First-principles data

ordered VZn0.5Hg1.5Ga (#69) | HSE06 hybrid DFT | DOS near E_F (about ±0.4 eV) 0.268 states/eV per atom | isotropic shear modulus μ (Hill approximation) 49.25 GPa | Young's modulus E in the Hill approximation 129.4 GPa | max. Γ phonon freq. (computed cell) 236.0 cm-1 | VZn2Ga–VHg2Ga mixing energy (P4/mmm endmembers as reference) 21.96 meV/atom | Poisson's ratio ν_H in the Hill approximation 0.314
SrCaSiS4 (#40) | r2SCAN meta-GGA | calculated energy gap 3.80 eV
C14H14Zr (#9) | r2SCAN+rVV10 | out-of-plane hole effective mass (⊥ ab) 14 m₀
SrNiAgGa (R3m), on the lattice of SrNiCuGa | HSE06 hybrid DFT | lowest ω_opt(Γ) (< 0 if imaginary) 91.15 cm-1